Simulation summary

Q: What does r²SCAN give for Sr3PtCu intermetallic in P2_1/m?
A: The average Bader volume of Sr is 26.8 Å3, the average Bader volume of Pt is 44.2 Å3 and the average Bader volume of Cu is 39.4 Å3.

Task: estimate the r2SCAN + SOC result for Co2Ni3 intermetallic in I4/mmm.
Answer: spin magnetisation 1.27 T
Measurements on Ni0.6Co0.4 (alloy, fcc, Fm-3m) find a saturation magnetisation of 1.16 T.

Q: What does r²SCAN give for the (010) surface of Ag2CuZn3 intermetallic in Cmmm (6.3 Å thick layer)?
A: The work function is 4.52 eV.

Q: What does r²SCAN give for La3Pt2In3 in P-62m?
A: The enthalpy of formation is -0.96 eV per atom.

Q: What does r2SCAN+rVV10 give for Ba2RuZnN (barium ruthenium zinc nitride) in P4/mmm?
A: The principal EFG component V_zz at the Ba site is -22.8 ×10²¹ V/m², the Ba-site field-gradient asymmetry parameter is 0.01, the abs(C_Q) for Ba is 130 MHz, the highest ν_NQR(Ba) is 65.2 MHz, the principal EFG component V_zz at the Ru site is -22.1 ×10²¹ V/m² and the Ru-site field-gradient asymmetry parameter is 0.00.

Q: What does r2SCAN+U give for CrTi3Sn2(PO4)6 in R3?
A: The shortest P–O distance is 1.50 angstrom, the shortest Ti–O distance is 1.86 angstrom, the shortest Cr–O distance is 1.92 angstrom and the shortest Sn–O distance is 2.24 angstrom.

Q: What does r²SCAN give for pyrite-type S2Zn?
A: The vibrational free energy at 50 K is 39 meV/atom, the vibrational free energy at 100 K is 36 meV/atom, the vibrational free energy at 200 K is 21 meV/atom, the vibrational free energy at 298 K is -5 meV/atom, the vibrational free energy at 600 K is -126 meV/atom and the vibrational free energy at 1000 K is -344 meV/atom.

Q: What does MS-PBEl give for Hf2TiSe6 (hafnium titanium selenide) in C2/m?
A: The calculated minimum vertical band gap is 0.262 eV.

Q: What does r²SCAN give for Sr2AlGe2 (strontium aluminum germanide) in C2/m?
A: The imaginary dielectric function ε_2 (interband only) at 3 eV is 13 and the imaginary dielectric function ε_2 (interband only) at 5 eV is 6.2.

Task: estimate the r²SCAN result for Hf3Tc2In intermetallic in P4/mmm.
Answer: unscreened plasma energy of the conduction electrons 3.83 eV, lowest bare plasma energy over all polarisations 2.62 eV, position of the lowest plasmon resonance 14.45 eV, solar absorptance of an opaque sample 48 %, visible light transmission (VLT) through a 10 nm film 16 % and width of the photon-energy range with hyperbolic dispersion 0.11 eV

Task: estimate the LDA result for Ir2CuZn intermetallic in C2/m.
Answer: electronic DOS in a window of about ±0.2 eV centered on the Fermi energy 0.867 states/eV per atom and ⟨v_F⟩ 3.496 10⁵ m/s

Task: estimate the HSE result for Zn3Al24O40 (zinc aluminum oxide) in Cm.
Answer: largest absolute integrated magnetization in any O atomic sphere 0.69 μB

Q: What does r²SCAN give for ClGdMoO4 in C2/m (300 K)?
A: The lattice thermal conductivity is 1.9 W/m·K, the lattice thermal conductivity without isotope scattering is 1.9 W/m·K, the lattice thermal conductivity at a crystallite size of 100 nm is 1.6 W/m·K, the thermal diffusivity α (lattice only) is 1.0 mm²/s, the heat capacity at constant volume (C_v) is 1.85 MJ/(m³ K) and the heat-capacity-weighted anharmonic phonon linewidth as a percentage of frequency is 4.4.

Task: estimate the r2SCAN with HSE06 band edges result for O on the P site (OP) in Al2Ga3P3S3 in Pmm2 (at (0, 0.17, 0.24), Wyckoff 2g, synthesis conditions most conducive to this defect) (remark: further charges may be stable).
Answer: defect formation energy E^f for a mid-gap Fermi level 2.95 eV

Task: estimate the r²SCAN result for Al2LiN4P in I-42m.
Answer: energy above the convex hull 3 meV/atom, cohesive energy 5.21 eV per atom and calculated density 3.13 g/cm3

Q: What does rVV10 give for Br2PtS in P2_1/m?
A: The hole effective mass (harmonic mean over directions) is 1.000 m_e, the modulus of rigidity (Hill average) is 10.68 GPa, the isotropic Young's modulus in the Voigt–Reuss–Hill (VRH) scheme is 28.10 GPa and the Poisson's ratio (Hill) is 0.316.

Q: What does r²SCAN give for Ta2Co3Ir3 in Pmmm?
A: The modulus of rigidity (G) is 138 GPa, the Young's modulus E is 352 GPa, the Poisson ratio is 0.28, the calculated density is 17 g/cm3, the bulk modulus under hydrostatic loading is 259 GPa and the universal anisotropy index A^U is 0.87.

Task: estimate the GGA-PBEsol result for FLaO2Pb in P2_1/m.
Answer: low-frequency dielectric constant 13.1

Task: estimate the r²SCAN result for Ag2Cu3Cl8 (silver copper chloride) in P-1.
Answer: V/N 22.4 A^3/atom

Q: What does r²SCAN give for Sr4Sn5Ge2 (strontium tin germanide) in P2/m?
A: The enthalpy of formation is -0.58 eV per atom.

Task: estimate the mBEEF result for Pt2Pd3Si4 (platinum palladium silicide) in P3m1.
Answer: calculated E_g 0.00 eV

Q: What does HSE06 + SOC give for electrons in In7AlSb8 in F-43m?
A: The absolute Seebeck coefficient S(T = 900 K) at doping level N = 1e+18 cm⁻³ is -200 uV/K and the absolute Seebeck coefficient S(T = 900 K) at doping level N = 1e+19 cm⁻³ is -137 uV/K.

Task: estimate the r2SCAN+rVV10 shifted to the HSE06 gap result for PbTe2 (lead telluride) in Pnnm.
Answer: n (E ∥ a, λ = 589 nm) 4.08, refractive index for 589 nm light polarised parallel to the b-axis 3.05 and index of refraction for c-polarized light (589 nm) 3.93

Task: estimate the r²SCAN result for CaCuIn3 intermetallic in I4mm.
Answer: wavelength at the reflectance minimum 540 nm and reflectance at the dip 59 %